According to DFT (r2SCAN), olivine-type CaYGaO4 (Pnma) has a bulk modulus B of 129 GPa.
According to DFT (PBEsol), orthorhombic SrFe$_{2}$O$_{4}$ (Imma, No. 74) has a bulk modulus B of 127 GPa.
At the r2SCAN+rVV10 level, orthorhombic Ag$_{2}$GeTe$_{2}$Se (Cmc2$_{1}$, No. 36) shows a bulk modulus B of 48 GPa.
At the DFT (r2SCAN) level, orthorhombic Fe$_{5}$RhAl$_{6}$ (Cmmm, No. 65) shows a bulk modulus B of 148 GPa.
At the DFT (r2SCAN) level, C16 Zr$_{2}$Fe shows a bulk modulus B of 101 GPa.
According to DFT (r2SCAN), orthorhombic Hf$_{3}$CP (Cmcm, No. 63) has a bulk modulus B of 180 GPa.
At the r2SCAN+rVV10 level, orthorhombic Ca$_{2}$SnS$_{4}$ (Pbam, No. 55) shows a bulk modulus B of 63 GPa.
At the DFT (r2SCAN) level, monoclinic CaPt$_{3}$Si$_{2}$ (C2/m, No. 12) shows a bulk modulus B of 142 GPa.
At the DFT (r2SCAN) level, hexagonal Sc$_{2}$Co$_{3}$Ge (P6$_{3}$/mmc, No. 194) shows a bulk modulus B of 132 GPa.
At the DFT (r2SCAN) level, hexagonal LaPt$_{2}$In$_{3}$ (P6/mmm, No. 191) shows a bulk modulus B of 105 GPa.
At the MACE-MPA-0+D3(BJ) (machine-learned potential) level, monoclinic Cu$_{2}$CdIn$_{2}$Se$_{5}$ (Cm, No. 8) shows a bulk modulus B of 57 GPa.
According to DFT (r2SCAN), monoclinic Zr$_{8}$Co$_{2}$N (C2/m, No. 12) has a bulk modulus B of 114 GPa.
According to DFT (r2SCAN), ternary skutterudite Co$_{2}$Sn$_{3}$Se$_{3}$ has a bulk modulus B of 90 GPa.
At the DFT (r2SCAN) level, tetragonal Pt$_{6}$AuGa (P4/mmm, No. 123) shows a bulk modulus B of 239 GPa.
According to DFT (r2SCAN), BeAl2SiN4 (I-42m) has a bulk modulus B of 219 GPa.
According to PET-OMAD-S (machine-learned potential), tetragonal Be$_{4}$SeTe$_{3}$ (P-4m2, No. 115) has a bulk modulus B of 63 GPa.